DFT results

Co₃AuN [Pm3̄m], transition: Curie
functional: PBE linear response, mean field
linear-response mean-field estimate of the Curie point: 819 K